Simulation summary

AuGaTe$_2$ (space group I$\bar{4}$2d) / r2SCAN / volume of the unit cell (16 atoms): 481.4 Å³
LiTaAl$_2$ (space group P4/mmm) / r2SCAN / cell volume V: 61.20 Å³ / number of atoms in the cell: 4
MgSe$_2$ (space group C2/m) / HSE06 / unit cell volume: 148.8 Å³ / number of atoms in the cell: 6 / volume per atom: 24.79 Å³
Cd$_4$OSe$_3$ (space group Pmn2$_1$) / SevenNet-l3i5+D3(BJ) (machine-learned potential) / volume of the unit cell (16 atoms): 400.6 Å³ / volume per atom: 25.04 Å³